First-principles data

Fr3Ge2Cl7 (space group I4/mmm) by r2SCAN+rVV10 → energy above hull 24 meV/atom, density 4.58 g/cm³, formation energy with spin-orbit coupling -1.671 eV/atom
HoYN2 (space group R-3m, No. 166) by r²SCAN (remark: 4f levels left out) → energy above hull 2 meV/atom, density 8.09 g/cm³
zincochromite (ZnCr2O4) by r2SCAN+U → energy above hull 0.0 meV/atom, density 5.36 g/cm³ [measured: density = 5290 kg/m³]
K3SmAs2S8 (space group C2/c, No. 15) by r2SCAN+rVV10 (remark: 4f levels left out) → energy above hull 0.0 meV/atom, density 2.96 g/cm³
CsFe2P5O16 (space group Pc, No. 7) by r2SCAN+U → energy above hull 0.0 meV/atom, density 3.20 g/cm³
burpalite (Na2CaZrSi2O7F2) by r²SCAN → energy above hull 0.0 meV/atom, cohesive energy 5.98 eV/atom, density 3.33 g/cm³ [measured: density = 3.33 g/cm³ (burpalite)]
Mg3ZnO4 (space group Cmmm) by r²SCAN → energy above hull 24 meV/atom, cohesive energy 4.86 eV/atom, density 4.47 g/cm³
CaLaCuGaO5 (space group Cm, No. 8) by r²SCAN → energy above hull 42 meV/atom, cohesive energy 5.50 eV/atom, density 5.56 g/cm³
Ag2MnI4 (space group P-42m, No. 111) by r2SCAN+U+rVV10 → energy above hull 53 meV/atom, density 5.16 g/cm³, formation energy with spin-orbit coupling -0.450 eV/atom
Na5V7O14 (space group P1, No. 1) by r2SCAN+U → energy above hull 17 meV/atom, density 3.99 g/cm³
YInSe2 (space group R-3m, No. 166) by r2SCAN+rVV10 → energy above hull 33 meV/atom, cohesive energy 4.60 eV/atom, density 5.36 g/cm³
Rb2KInBr4 (space group P2/m) by r2SCAN+rVV10 → energy above hull 31 meV/atom, cohesive energy 3.04 eV/atom, density 3.56 g/cm³
YZn3Sb3 (space group P63/mmc) by r2SCAN+rVV10 → energy above hull 45 meV/atom, cohesive energy 2.93 eV/atom, density 5.97 g/cm³, formation energy with spin-orbit coupling -0.389 eV/atom
PaNBr (space group R-3m, No. 166) by r2SCAN+rVV10 → energy above hull 0.0 meV/atom, cohesive energy 6.36 eV/atom, density 8.21 g/cm³, formation energy with spin-orbit coupling -1.996 eV/atom
Nb3PoAt7 (space group P3m1) by r2SCAN+rVV10 → energy above hull 0.0 meV/atom, density 8.46 g/cm³, formation energy with spin-orbit coupling -0.265 eV/atom, states at Fermi level with spin-orbit coupling 0.08 per eV per atom
KGeH3 (space group P21/m, No. 11) by r²SCAN → energy above hull 0.0 meV/atom, cohesive energy 2.53 eV/atom, density 2.27 g/cm³